NbO4Si [I41/amd, tetragonal]
functional: r²SCAN
magnetic moment per formula unit: 0.00 μB

CaInIr [Pnma, orthorhombic]
functional: r²SCAN
magnetic moment per formula unit: 0.00 μB

Cr2S6Ta [P-31m, trigonal]
functional: SCAN+rVV10
remark: another spin order may be lower
magnetic moment per formula unit: 5.15 μB

CNiY [P4/mmm, tetragonal]
functional: r²SCAN
magnetic moment per formula unit: 0.00 μB

CrMgN2 [Pna21, orthorhombic]
functional: r²SCAN
magnetic moment per formula unit: 2.0 μB

Na3Mn2Sb3O12 [P1]
functional: r2SCAN+U
remark: the magnetic order is undecided
magnetic moment per formula unit: 2.0 μB

spinel Co3Se4
functional: r2SCAN+rVV10
remark: the magnetic order is undecided
magnetic moment per formula unit: 0.00 μB

AuCuGaInSe4 [I-4, tetragonal]
functional: HSE06+D3
magnetic moment per formula unit: 0.00 μB

CrFrSe2 [R-3m, rhombohedral]
functional: GGA-PBEsol
remark: another spin order may be lower
magnetic moment per formula unit: 3.0 μB

Cu5O10Rb4 [Fmmm, orthorhombic]
functional: r²SCAN
magnetic moment per formula unit: 1.00 μB

ScZr2In [I4/mmm]
functional: r²SCAN
magnetic moment per formula unit: 0.00 μB

NaPd3H [Pm-3m]
functional: r2SCAN+rVV10
magnetic moment per formula unit: 0.00 μB

CoHfSi2Ta [I-4m2, tetragonal]
functional: MS0
remark: another spin order may be lower
magnetic moment per formula unit: 1.87 μB

CsMn(NO2)3 [R3]
functional: r2SCAN+U
magnetic moment per formula unit: 0.00 μB

SrVF6 [Cmme]
functional: r²SCAN
remark: another spin order may be lower
magnetic moment per formula unit: 0.99 μB

Co5Fe3Pd2 [P3m1, trigonal]
functional: GGA-PBEsol
remark: another spin order may be lower
magnetic moment per formula unit: 16.59 μB

FeS4Sc2 [Fd-3m, cubic]
functional: MS2
remark: other calculations of this phase find no net moment
magnetic moment per formula unit: 4.00 μB

Ba2F2S3Sn [Pnma, orthorhombic]
functional: r²SCAN
magnetic moment per formula unit: 0.00 μB

Ta3Cr3C2N4 [P3m1]
functional: PBEsol+SOC
remark: another spin order may be lower
magnetic moment per formula unit: 6.30 μB

La2Y2In [R-3m]
functional: r²SCAN
magnetic moment per formula unit: 0.00 μB

FeGe2Nb [P4/nmm, tetragonal]
functional: v2-sregTM
remark: other calculations of this phase find no net moment
magnetic moment per formula unit: 2.71 μB

Ta2PdS6 [C2/m]
functional: optB86b-vdW
magnetic moment per formula unit: 0.00 μB

CN2O4Pr2Si [P-1, triclinic]
functional: r²SCAN
remark: 4f moments left out
magnetic moment per formula unit: 0.00 μB

AgCu16La15O48 [R32, rhombohedral]
functional: r2SCAN+U
magnetic moment per formula unit: 1.08 μB